First-principles data

Crystal, Space group, Theory, Result
hcp Li, P63/mmc, PBE, unit-cell volume 40.23 Å³; number of atoms in the cell 2
Hf3MoAl2, P-3m1, MACE-MPA-0 (machine-learned potential), unit-cell volume 109.9 Å³; number of formula units Z 1
PtPd5Si3, Amm2, PET-OMat-S (machine-learned potential), unit-cell volume 261.5 Å³; number of atoms in the cell 18; volume per atom 14.53 Å³
TiVSi4, Amm2, PBEsol, unit-cell volume 159.7 Å³; number of formula units Z 2